DFT results

Calculations on Sn5C4Ge [I-4m2] with PBEsol yield a unit-cell volume of 361.0 Å³ and a number of atoms in the cell of 20. Calculations on SrSbSe2Br [P212121] with r2SCAN+rVV10 yield a unit-cell volume of 590.8 Å³, a number of atoms in the cell of 20 and a volume per atom of 29.54 Å³.